Computed values

GaRhHf (space group P-62m) by hybrid DFT (HSE06) => volume of the conventional unit cell 148.2 Å³, number of atoms in the cell 9, volume per atom 16.46 Å³
CaS2 (space group Immm) by DFT (LDA) => volume of the conventional unit cell (Z = 2) 129.7 Å³
YKS2 (space group R-3m) by WC => volume of the conventional unit cell (hexagonal axes) 301.9 Å³, number of formula units Z 3, volume per atom 25.16 Å³
AlSr2HO3 (space group I4mm) by DFT (r2SCAN) => volume of the conventional unit cell (Z = 2) 181.0 Å³
Co8Nb3Sc (space group R3m) by DFT (PBEsol) => volume of the conventional unit cell (hexagonal axes) 444.4 Å³, number of atoms in the cell 36, volume per atom 12.35 Å³
Nb2MgO6 (space group P42/mnm) by hybrid DFT (HSE06) => volume of the conventional unit cell 203.8 Å³, number of atoms in the cell 18
RbGeBr3 (space group Pc) by r2SCAN+rVV10 => volume of the conventional unit cell 338.9 Å³, number of formula units Z 2
hcp Mg (space group P63/mmc) by DFT (r2SCAN) => volume of the conventional unit cell 44.87 Å³, number of atoms in the cell 2, volume per atom 22.44 Å³
Ag3Au2 (space group Immm) by DFT (LDA) => volume of the conventional unit cell 162.5 Å³, number of formula units Z 2
Ge4S7O (space group P1) by DFT (PBEsol) => volume of the conventional unit cell 269.2 Å³, number of formula units Z 1
PdMn3Sb12 (space group P-1) by DFT (PBE) => volume of the conventional unit cell (Z = 1) 414.4 Å³
Cs4Cu4Fe3S8 (space group I222) by DFT (r2SCAN) => volume of the conventional unit cell 876.7 Å³, number of atoms in the cell 38, volume per atom 23.07 Å³